{"formula": "spinel In5CuS8", "xc": "r2SCAN", "modulus of rigidity [GPa]": 28.8, "tensile modulus [GPa]": 76.7, "Poisson ratio": 0.33, "ρ_calc [g/cc]": 4.81, "bulk modulus B [GPa]": 76.5, "elastic anisotropy index Aᵁ": 1.2, "observed": "Cu0.5In2.5S4 (alloy, spinel, Fd-3m): density 4.85 g/cm³ (X-ray density)"}
{"formula": "CrAu3 intermetallic", "sg": "Pm-3m", "xc": "r2SCAN", "ρ_calc [g/cc]": 15.58, "decomposition energy (negative if stable) [meV atom⁻¹]": 31, "cohesive energy [eV atom⁻¹]": 3.47, "total DOS at the Fermi energy [per eV per atom]": 0.31}
{"formula": "silver gold vanadium sulfide Ag2AuV3S6", "sg": "P-62m", "xc": "r2SCAN", "net magnetization [μB/atom]": 0.0}
{"formula": "c-BN(110)–ZrSi2 interface", "xc": "r2SCAN with HSE06 band edges", "remark": "this method failed its lab check", "Ec − EF at the interface [eV]": 2.65, "EF − Ev at the interface [eV]": 3.13}
{"formula": "Li2CoGeS4", "sg": "Pc", "case": "at 600 K", "xc": "r2SCAN", "phonon frequency below which 50% of the heat is carried for a grain size of 100 nm [cm^-1]": 59, "phonon frequency below which 90% of the heat is carried for a grain size of 100 nm [cm^-1]": 128}
{"formula": "Ca2Pd3Au", "sg": "R-3m", "xc": "HSE06", "remark": "without LO-TO splitting", "highest phonon wavenumber at q = 0 (without LO–TO splitting) [cm^-1]": 228}
{"formula": "francium mercury fluoride Fr3Hg2F9", "sg": "P-3m1", "xc": "r2SCAN", "mn* parallel to the (001) plane [m₀]": 1.7, "electron effective mass along c [m₀]": 28}
{"formula": "copper beryllium gallium selenide CuBeGaSe3", "sg": "Cm", "case": "Ga vacancy defect", "xc": "r2SCAN with HSE06 band edges", "remark": "further charges may be stable", "(2-/3-) CTL above the VBM [eV]": 1.24, "(2-/3-) CTL below the CBM [eV]": 0.55}
{"formula": "Sn4AsTe2Se", "sg": "P2/m", "xc": "r2SCAN+rVV10", "elastic constant C11 [GPa]": 88.2, "elastic constant C12 [GPa]": 34.2, "elastic constant C13 [GPa]": 42.2, "elastic constant C22 [GPa]": 88.6, "elastic constant C23 [GPa]": 45.1, "elastic constant C33 [GPa]": 77.7}
{"formula": "CaMg6Cu6 intermetallic", "sg": "C2/m", "case": "neutral Cu vacancy defect (site 1 of 2), simulation box of 26 atoms", "xc": "HSE12s", "density of electronic states g(E) within roughly 0.4 eV on either side of the Fermi level [states/eV per atom]": 0.341}
{"formula": "Ti2CuAg3 intermetallic", "sg": "P-6m2", "xc": "HSE06", "bulk modulus K [GPa]": 117}
{"formula": "ordered Zr1.5Ti0.5Pd", "sg": "Amm2", "xc": "EAM (force field)", "remark": "doubtful: it relaxed to a cell whose proportions differ from the given one's by over 8%", "G_VRH [GPa]": 25.88, "Young's modulus (Voigt–Reuss–Hill average) [GPa]": 72.79, "Γ-point frequency of the computational cell's topmost phonon branch [cm^-1]": 214.5, "ΔH_mix relative to Zr2Pd (I4/mmm) and Ti2Pd (I4/mmm) [meV atom⁻¹]": -38.50, "νH": 0.406, "longitudinal acoustic velocity (polycrystalline average) [km s⁻¹]": 4.697}